Simulation summary

Compound, Space group, Method, Other spins edge below the valence band top [eV], Other spins edge above the conduction band bottom [eV]
Ni2FeO2(BO3), Pbam, r²SCAN+U, 0.08, 1.49
Nb2F13, P-1, r²SCAN+rVV10, 0.00, 3.39
Na2CuP4O12, C2/c, r²SCAN+U, 0.07, 2.88
Ag4NiTeO6, P-1, r²SCAN+U, 0.12, 0.04
ScAm2TaO7, Imma, DFT-r2SCAN, 2.17, 1.61
(NH4)2NbCl6, Fm-3m, r²SCAN+rVV10, 2.41, 0.47
Ra2MnB6O12, R-3, r²SCAN+U, 1.67, 0.10
Ac2CdRuO6, P21/c, DFT-r2SCAN, 0.59, 1.07
BaAg4Cu3F12, Im-3, r²SCAN+U, 0.06, 0.33
Y6IrBr10, P-1, r²SCAN+rVV10, 0.07, 0.81
Na2Ba6Mn2Ta2O17, P-3m1, r²SCAN+U, 0.05, 0.74
SrFe12O19, P63/mmc, r²SCAN+U, 0.30, 0.33